First-principles data

According to r2SCAN and HSE06, ZnNiCr4S8 in F-43m, no. 216 has a strongest infrared line wavenumber of 315 1/cm, an integrated IR intensity (strongest peak) of 2236 km/mol, a total intensity of the IR-active modes of 4177 km/mol and a highest polar LO phonon frequency of 388 1/cm.
According to r²SCAN, Cs3SiF7 in P4/mbm has a strongest infrared line wavenumber of 706 1/cm, an integrated IR intensity (strongest peak) of 1160 km/mol, a total intensity of the IR-active modes of 2739 km/mol and a highest polar LO phonon frequency of 765 1/cm.
At the r2SCAN+rVV10 and r2SCAN level, La3AlTe6 in Cmc2_1, no. 36 shows a strongest infrared line wavenumber of 314 1/cm, an integrated IR intensity (strongest peak) of 392 km/mol, a total intensity of the IR-active modes of 2483 km/mol and a highest polar LO phonon frequency of 326 1/cm.
According to r2SCAN+U and HSE06, ZnNi9O10 in P-1, no. 2 has a strongest infrared line wavenumber of 370 1/cm, an integrated IR intensity (strongest peak) of 3272 km/mol, a total intensity of the IR-active modes of 11274 km/mol and a highest polar LO phonon frequency of 591 1/cm.
At the r²SCAN level, LaAl3O6 in C2/c, no. 15 shows a strongest infrared line wavenumber of 846 1/cm, an integrated IR intensity (strongest peak) of 911 km/mol, a total intensity of the IR-active modes of 7034 km/mol and a highest polar LO phonon frequency of 1017 1/cm.
At the r2SCAN+rVV10 and r2SCAN level, Cs2ThCl6 in P-3m1, no. 164 shows a strongest infrared line wavenumber of 260 1/cm, an integrated IR intensity (strongest peak) of 623 km/mol, a total intensity of the IR-active modes of 1193 km/mol and a highest polar LO phonon frequency of 298 1/cm.
At the r2SCAN+U and PBEsol+U level, SrFeIrO6 in P312, no. 149 shows a strongest infrared line wavenumber of 431 1/cm, an integrated IR intensity (strongest peak) of 5304 km/mol, a total intensity of the IR-active modes of 10062 km/mol and a highest polar LO phonon frequency of 653 1/cm.
According to r²SCAN, CaMg2Al2N4 in Cm, no. 8 has a strongest infrared line wavenumber of 714 1/cm, an integrated IR intensity (strongest peak) of 1217 km/mol, a total intensity of the IR-active modes of 8728 km/mol and a highest polar LO phonon frequency of 836 1/cm.
According to r²SCAN, Zn2BeO3 in Imm2, no. 44 has a strongest infrared line wavenumber of 471 1/cm, an integrated IR intensity (strongest peak) of 812 km/mol, a total intensity of the IR-active modes of 3793 km/mol and a highest polar LO phonon frequency of 883 1/cm.
According to r²SCAN, Bi2MgS4 in C2/m, no. 12 has a strongest infrared line wavenumber of 96 1/cm, an integrated IR intensity (strongest peak) of 741 km/mol, a total intensity of the IR-active modes of 4509 km/mol and a highest polar LO phonon frequency of 347 1/cm.
At the r²SCAN level, Y2Hf2O5Se2 in I4/mmm shows a strongest infrared line wavenumber of 588 1/cm, an integrated IR intensity (strongest peak) of 3416 km/mol, a total intensity of the IR-active modes of 11809 km/mol and a highest polar LO phonon frequency of 956 1/cm.
According to r2SCAN+U and HSE06, CaV2O4 in C2221 has a strongest infrared line wavenumber of 389 1/cm, an integrated IR intensity (strongest peak) of 1529 km/mol, a total intensity of the IR-active modes of 6432 km/mol and a highest polar LO phonon frequency of 724 1/cm.